DFT results

Formula  Symmetry  Case  Method  Result
barium copper antimonide (BaCu2Sb2)  P4/nmm  -  r2SCAN  shear modulus 31 GPa; Young's modulus 79 GPa
potassium lithium aluminum phosphide (K2LiAlP2)  Ibam  Si_Al  r2SCAN with HSE06 band edges  transition level above valence band (+1/0) 2.21 eV; transition level below conduction band (+1/0) 0.43 eV; transition level above valence band (0/-1) 2.45 eV; transition level below conduction band (0/-1) 0.20 eV
Ba2ZnSn3 intermetallic  Pmm2  -  r2SCAN  unscreened plasma energy of free electrons 2.92 eV; least unscreened plasma energy over polarisations 2.06 eV; lowest plasmon 10.48 eV; sunlight absorbed by an opaque piece 54 %; daylight through a 10 nm film 28 %; width of hyperbolic range 0.00 eV
Ca2O6RuSb  C2/m  -  r2SCAN  mean distance from the Sb site to its 6 nearest neighbours 1.990 Å